Simulation summary

trigonal Fr₃KCd₂F₉ (space group P3̄m1, trigonal) | r²SCAN | nearest neighbours (Cd–F): 2.15 Å | nearest neighbours (K–F): 2.55 Å | nearest neighbours (Fr–F): 3.19 Å
C28H46Li2N4 (space group P-1) | r²SCAN+rVV10 | mean Bader basin volume (Li): 3.4 Å³ | mean Bader basin volume (C): 10.2 Å³ | mean Bader basin volume (N): 10.7 Å³ | mean Bader basin volume (H): 7.0 Å³
hexagonal Ti₄ZnSbN₂ (space group P6̄m2, hexagonal) | r²SCAN | quadrupole coupling size (Sb): 280 MHz | highest NQR line (Sb): 84.0 MHz | field gradient Vzz (N): -0.19 ×10²¹ V/m² | field gradient's asymmetry (N): 0.00 | quadrupole coupling size (N): 0.094 MHz | highest NQR line (N): 0.070 MHz
hexagonal Ba₃MnN₃ (space group P6₃/m, hexagonal) | r²SCAN | shear modulus: 23.1 GPa | Young's modulus: 58.0 GPa | Poisson ratio: 0.26 | density: 5.31 g/cm³ | hydrostatic bulk modulus: 36.5 GPa | universal anisotropy index: 0.39
La2AuZnSi2 (space group P-6m2), (11-20) surface, 6.4 Å film | HSE06 | work function: 3.7 eV
orthorhombic ZrCoP (space group Pnma, orthorhombic) | r²SCAN (remark: metallic, and in good metals electrons carry most of the heat) | bulk over shear modulus: 1.66 | longitudinal sound speed: 7.14 km/s | transverse sound speed: 4.12 km/s | mean sound speed: 4.58 km/s | Debye temperature: 568 K | minimum lattice thermal conductivity: 1.5 W/(m K)
YGe3 (space group Cmcm) | r²SCAN | density of states within about 0.2 eV of the Fermi level: 0.292 states/eV per atom
Al8SiO14 (space group Pmc21) | r²SCAN | bulk over shear modulus: 1.69 | longitudinal sound speed: 8.62 km/s | transverse sound speed: 4.96 km/s | mean sound speed: 5.51 km/s | Debye temperature: 731 K | minimum lattice thermal conductivity: 2.0 W/(m K)